Calculated properties

- orthorhombic Sn5Pt3Mg in No. 44: DFT (PBEsol) unit cell volume (Z = 2) 390.6 Å³
- tetragonal Sr2SiO4 in No. 139: r2SCAN+rVV10 unit cell volume 166.3 Å³, number of formula units Z 2, volume per atom 11.88 Å³
- K3NaB3N3 in P3: r2SCAN meta-GGA unit cell volume (Z = 1) 316.9 Å³
- monoclinic In2ScYN4 in No. 5: PET-OMat-S (machine-learned potential) unit cell volume 420.3 Å³, number of formula units Z 4, volume per atom 13.13 Å³
- tetragonal WAs in No. 109: PET-OMAD-S (machine-learned potential) unit cell volume (Z = 4) 127.8 Å³, volume per atom 15.98 Å³
- Ca3La5 in P4/mmm: r2SCAN meta-GGA unit cell volume (Z = 1) 322.8 Å³
- tetragonal Ga2InP3 in No. 119: PET-MAD-S 1.6 (machine-learned potential) unit cell volume 263.5 Å³, number of formula units Z 2
- hexagonal Rh3YGe2 in No. 194: r2SCAN meta-GGA unit cell volume 195.2 Å³, number of atoms in the cell 12
- cubic SnTa3 in No. 223: DFT (PBEsol) unit cell volume (Z = 2) 145.7 Å³
- Cd3Be2Se5 in Imm2: PET-OMat-S (machine-learned potential) unit cell volume 483.1 Å³, number of formula units Z 2, volume per atom 24.15 Å³
- orthorhombic Cu2Mg2Ba in No. 69: PET-OMat-S (machine-learned potential) unit cell volume 477.0 Å³, number of formula units Z 4, volume per atom 23.85 Å³
- triclinic Fe2MgYO6 in No. 1: r2SCAN+U unit cell volume 211.0 Å³, number of atoms in the cell 20